Simulation summary

| Formula | Symmetry | Functional | Bulk/shear modulus ratio | Compressional wave velocity [km/s] | Transverse sound velocity [km/s] | Mean acoustic wave velocity [km/s] | θ_Debye [K] | Minimum lattice contribution to the thermal conductivity [W/m-K] |
|---|---|---|---|---|---|---|---|---|
| BiMoF6 | #148 | r2SCAN+U | 1.20 | 2.50 | 1.57 | 1.73 | 203 | 0.49 |